Zn₂YBaGe₂ (P3̄m1)
functional: MACE-MPA-0 (machine-learned potential)
shear modulus (VRH average): 32.89 GPa
Hill Young's modulus EH: 81.54 GPa
elastic constant C11: 117.3 GPa
elastic constant C12: 27.61 GPa
elastic constant C13: 36.29 GPa
elastic constant C33: 57.68 GPa

ordered GaP₀.₄As₀.₆ (I4̄m2)
functional: r²SCAN
shear modulus (VRH average): 51.34 GPa
Hill Young's modulus EH: 126.6 GPa
elastic constant C11: 157.5 GPa
elastic constant C12: 24.51 GPa
elastic constant C13: 54.55 GPa